Calculated properties

We ran DFT-PBEsol on Hg2Zn2S3Te [R3m] (+1% biaxial strain in the (11-20) plane) and found that its strain energy per atom is 1.150 meV atom⁻¹ and its average of the two in-plane principal stresses (tension taken as positive) is 0.903 GPa.

We ran DFT-r2SCAN on Gd2Co2I [P63/mmc] and found that its E_f is -0.58 eV/atom.